C54 Si2Ti, Ti-vacancy-assisted migration of Ti-site W | DFT-r2SCAN (remark: In r2SCAN the search met a form with two or more host atoms on other elements' sites, 1.3 eV under the path's top) | migration barrier (in all three dimensions) 5.17 eV | top of the highest hop in which the guest moves 5.08 eV
ordered ferroelectric Hf0.5Zr0.5O2, diffusion of interstitial In, charge state +3 | DFT-r2SCAN (remark: r2SCAN's barrier changed by +0.40 eV from the smaller supercell to the larger, so it may not be converged in the cell's size; this method missed its lab check) | migration barrier (along [1 0 0]) 2.20 eV
scheelite-type O4VY, migration of the Y vacancy, ion charge: 3, path: the easiest | r2SCAN on a learned potential's paths | migration barrier 2.89 eV
ordered crystalline GaInO4Zn, diffusion of interstitial N, charge state -1 | RPA+ on HSE06's orbitals (remark: this method missed its lab check) | migration barrier (along [0 1 0]) 1.07 eV
Ga2O3, C migration by the interstitial mechanism, β-phase, charge 0 | RPA+ on HSE06's orbitals (remark: this method missed its lab check) | migration barrier (along [0 1 0]) 1.85 eV
corundum Al2O3, Al-vacancy-assisted migration of Al-site Sc, charge state -3 | DFT-HSE06 (remark: this method missed its lab check) | migration barrier (in all three dimensions) 2.50 eV
InP, diffusion of interstitial Ge, charge state +2 | DFT-r2SCAN | migration barrier (in all three dimensions) 1.29 eV
α-GeSe, migration of the Se vacancy, ion charge: -2, path: the easiest | HSE06 on a learned potential's paths | migration barrier 0.70 eV